{"formula": "BaZnSnF6", "sg": "P3", "xc": "r²SCAN", "remark": "signs depend on the cell's orientation", "electronic contribution to the electro-optic coefficient r51 [pm/V]": -0.10, "electronic contribution to the electro-optic coefficient r41 [pm/V]": 0.00, "electronic contribution to the electro-optic coefficient r11 [pm/V]": 0.06, "electronic contribution to the electro-optic coefficient r13 [pm/V]": -0.09, "electronic contribution to the electro-optic coefficient r22 [pm/V]": -0.05, "electronic contribution to the electro-optic coefficient r33 [pm/V]": 0.43}
{"formula": "tetragonal Na4 S4 Ti1", "sg": "P-421c", "xc": "r²SCAN", "volume [Å³ per atom]": 22.9}
{"formula": "monoclinic Cl1 H4 N1 O1", "sg": "P21/c", "xc": "r2SCAN + spin-orbit coupling", "VB spin splitting [meV]": 0.00, "valence-band spin-splitting strength αv [eV Å]": 0.00, "spin splitting ΔCB [meV]": 0.00, "coefficient α of the linear-in-k spin splitting in the conduction band [eV Å]": 0.00}
{"formula": "RbLiCrO4", "sg": "P31c", "xc": "r2SCAN shifted to the HSE06 gap", "long-wavelength index of refraction": 1.82, "electronic dielectric constant": 3.32, "n(589 nm)": 1.88, "birefringence Δn at long wavelengths": 0.001, "589 nm birefringence": 0.006, "Abbe's number": 19}
{"formula": "film of SrBi2O4(100) [C2/m] on ZrSiO4(100) [I41/amd]", "xc": "r2SCAN+rVV10", "work of separation [J/m^2]": 0.51, "shortest interfacial contact distance [angstrom]": 2.07, "interfacial dipole [eV]": -2.25}
{"formula": "monoclinic Ag1 Cu1 Na2 Pd1 Pt1", "sg": "P21/m", "xc": "r²SCAN", "formation energy per atom [eV atom⁻¹]": -0.17}
{"formula": "tetragonal Al1 Co1 Ga1", "sg": "P42/mmc", "xc": "r²SCAN", "electronic density of states near the Fermi level (within about 0.2 eV) [states/eV per atom]": 0.463}
{"formula": "tetragonal Ag2 Ca1 O12 V4", "sg": "P4/nbm", "xc": "r²SCAN", "NN V–O separation [angstrom]": 1.66, "NN Ag–O separation [angstrom]": 2.36, "NN Ca–O separation [angstrom]": 2.45}